Simulation summary

r2SCAN meta-GGA gives BaGe3Si (space group I4mm) a unit cell volume (10 atoms) of 238.6 Å³ and a volume per atom of 23.86 Å³.
r2SCAN meta-GGA gives Mo7B2 (space group P4/mbm) a cell volume (18 atoms) of 248.4 Å³.
r2SCAN meta-GGA gives Sr2Cu4Ge3Sb (space group P-4m2) a cell volume V (Z = 1) of 194.2 Å³ and a volume per atom of 19.42 Å³.
r2SCAN+rVV10 gives RbScInSe3 (space group C2/m) a volume of the unit cell (24 atoms) of 727.2 Å³.
TM gives Au4Ag2ZnCd (space group I4/mmm) a unit cell volume of 269.9 Å³ and a number of atoms in the cell of 16.
r2SCAN meta-GGA predicts that neodymium tungstate (space group C2/c) has a unit cell volume of 991.4 Å³, a number of formula units Z of 4 and a volume per atom of 14.58 Å³.
r2SCAN meta-GGA predicts that MgMnPt (space group P4/nmm) has a cell volume of 96.30 Å³ and a number of formula units Z of 2.
r2SCAN meta-GGA gives PaRhSbH (space group P3m1) a cell volume (4 atoms) of 69.28 Å³ and a volume per atom of 17.32 Å³.
r2SCAN+rVV10 predicts that K2Si5S11 (space group P1) has a unit cell volume (Z = 1) of 408.1 Å³.
DFT-LDA predicts that LaRuCoSi2 (space group I-4m2) has a unit cell volume (Z = 2) of 161.4 Å³ and a volume per atom of 16.14 Å³.
r2SCAN+U+rVV10 predicts that SrMnBr4 (space group P2/m) has a cell volume (Z = 1) of 189.2 Å³.
MACE-MPA-0 (machine-learned potential) predicts that NaFeAs (space group P4/nmm) has a unit cell volume of 100.4 Å³ and a number of formula units Z of 2.
MACE-MPA-0+D3(BJ) (machine-learned potential) predicts that HgIn4As4Te (space group R3m) has a volume of the conventional unit cell (hexagonal axes, 30 atoms) of 900.4 Å³.
HSE06 hybrid DFT gives Sr4Pb4FeGa3V4O24 (space group P-43m) a cell volume V of 459.2 Å³ and a number of atoms in the cell of 40.
r2SCAN meta-GGA predicts that YCoNiP2 (space group I-4m2) has a unit cell volume of 138.6 Å³, a number of formula units Z of 2 and a volume per atom of 13.86 Å³.
r2SCAN meta-GGA gives Sc5SbS4 (space group Immm) a conventional cell volume (Z = 2) of 385.0 Å³.
DFT (PBE) gives Ca4SbB3O10 (space group Cm) a unit cell volume (Z = 2) of 472.4 Å³.
r2SCAN meta-GGA predicts that CaCuAsO4 (space group Imma) has a cell volume of 357.6 Å³, a number of formula units Z of 4 and a volume per atom of 12.77 Å³.
PET-OMAD-S (machine-learned potential) predicts that GaAl2P3 (space group P3m1) has a volume of the conventional unit cell of 122.1 Å³ and a number of atoms in the cell of 6.
LAK predicts that Mg3BeN2O (space group P4/mmm) has a volume of the conventional unit cell (Z = 1) of 71.43 Å³.
r2SCAN meta-GGA gives KSrPd4 (space group F-43m) a cell volume V (Z = 4) of 479.0 Å³ and a volume per atom of 19.96 Å³.
DFT (PBE) gives Cs2In2(Te4O10)(TeO3)2 (space group P-1) a cell volume V of 503.1 Å³ and a number of formula units Z of 1.
PET-MAD-S 1.6 (machine-learned potential) predicts that zinc orthotitanate (space group Imma) has a unit cell volume of 300.7 Å³ and a number of formula units Z of 4.
r2SCAN+U predicts that Na5Cr(PO4)2F2 (space group P-3) has a cell volume V of 640.4 Å³ and a number of atoms in the cell of 54.